Calculated properties

r2SCAN meta-GGA predicts that PdCu4Zn4 [I4/mmm, tetragonal] has a number of electrons in occupied 4d states per Pd atom of 9.6, a Pd 4d-band center vs. EF (occupied states) of -3.46 eV, a number of electrons in occupied 3d states per Cu atom of 9.8, a Cu 3d-band center vs. EF (occupied states) of -3.19 eV, a number of electrons in occupied 3d states per Zn atom of 10 and a Zn 3d-band center vs. EF (occupied states) of -7.78 eV.

r2SCAN+rVV10 with HSE06 band edges gives P-4m2 AlInP2(100) [zincblende (110)] on I-42d CuGaSe2(110) a valence band step from CuGaSe2 to AlInP2 of -0.207 eV and a conduction band step from CuGaSe2 to AlInP2 of 0.616 eV.

r2SCAN+rVV10 predicts that RaUBr6 [Cc, monoclinic] has an average Bader charge of Ra of 1.63 e, an average Bader charge of U of 2.21 e and an average Bader charge of Br of -0.64 e.

r2SCAN meta-GGA gives UMn4Al8 [I4/mmm, tetragonal] an optical dielectric constant (real part, 633 nm) of -0.48 and an imaginary dielectric function ε2(633 nm) of 19.

r2SCAN+rVV10 gives BeSn2F6 [C2/c, monoclinic] an electron effective mass parallel to the layers of 1.4 m_0, an electron effective mass mn* (density of states) of 2.2 m_0, a Nc at 300 K of 8.3e+19 cm^-3, a splitting between the lowest and second-lowest conduction bands of 0.51 eV, an effective mass of a hole (m*h) of 4.0 m_0 and an in-plane hole effective mass m*h,∥ of 5.3 m_0.

r2SCAN+rVV10 predicts that monolayer PtS2 on Bi(0001) has an energy per unit area to separate the interface into unrelaxed slabs of 0.324 J m⁻², an interlayer distance of 2.97 Å, a work function Φ of the contact of 4.23 eV and a vacuum-level shift ΔE_vac upon sheet adsorption of 0.553 eV.

r2SCAN+rVV10 predicts that Ca3Sb2F [Pnma] has a volume of 26.5 Å³ per atom.

HSE06 hybrid DFT gives Zn4Cu3 [I4/mmm, tetragonal] (+3% uniaxial deformation along [110]) a near-Fermi-level density of states (DOS, window half-width ≈ 0.2 eV) of 0.195 states/eV per atom.

r2SCAN+U predicts that the (010) facet of CrSiF6 [P-1, triclinic] (outermost layer F, subsurface 2 F, from the bulk band edges) has a surface ionization potential of 6.27 eV.

RPBE gives C14 Laves phase TiCr2 a formation energy from the elements of -0.08 eV per atom.

DFT (PBEsol) gives ScCuSTe [C2/m, monoclinic] a bulk elastic modulus of 57 GPa.

r2SCAN+U predicts that Rb2Mn(SO4)2·6H2O [P21/c] has a calculated smallest direct band-gap energy Eg,dir of 4.20 eV.